DFT results

compound, space group, theory, result
SrBa₂GeO, P4/mmm, r2SCAN+rVV10, mean Bader basin volume V_Bader of Ba 28.1 Å^3; mean Bader basin volume V_Bader of Sr 21.4 Å^3; mean Bader basin volume V_Bader of Ge 51.3 Å^3; mean Bader basin volume V_Bader of O 15.5 Å^3
YbCO3, Pmmn, r2SCAN, mean Bader basin volume V_Bader of Yb 14.5 Å^3; mean Bader basin volume V_Bader of C 2.8 Å^3; mean Bader basin volume V_Bader of O 11.7 Å^3
Ni₄ZrY, F4̄3m, r2SCAN, mean Bader basin volume V_Bader of Y 13.7 Å^3; mean Bader basin volume V_Bader of Zr 14.7 Å^3; mean Bader basin volume V_Bader of Ni 14.5 Å^3
In₆Ag₁₂Mg, R3̄, r2SCAN, mean Bader basin volume V_Bader of Mg 6.6 Å^3; mean Bader basin volume V_Bader of Ag 20.5 Å^3; mean Bader basin volume V_Bader of In 21.3 Å^3
C₂₀S₂F₁₄, C2/m, r2SCAN+rVV10, mean Bader basin volume V_Bader of C 8.1 Å^3; mean Bader basin volume V_Bader of S 22.2 Å^3; mean Bader basin volume V_Bader of F 14.9 Å^3
RbCaHgCl5, C2/c, r2SCAN+rVV10, mean Bader basin volume V_Bader of Rb 28.7 Å^3; mean Bader basin volume V_Bader of Ca 13.1 Å^3; mean Bader basin volume V_Bader of Hg 25.2 Å^3; mean Bader basin volume V_Bader of Cl 35.0 Å^3
HgCaTlBr₅, C2/c, r2SCAN+rVV10, mean Bader basin volume V_Bader of Tl 33.6 Å^3; mean Bader basin volume V_Bader of Ca 13.8 Å^3; mean Bader basin volume V_Bader of Hg 26.3 Å^3; mean Bader basin volume V_Bader of Br 39.7 Å^3
Sn₂Sc₂Ba₂O, I4/mmm, r2SCAN, mean Bader basin volume V_Bader of Ba 30.9 Å^3; mean Bader basin volume V_Bader of Sc 12.3 Å^3; mean Bader basin volume V_Bader of Sn 46.4 Å^3; mean Bader basin volume V_Bader of O 15.4 Å^3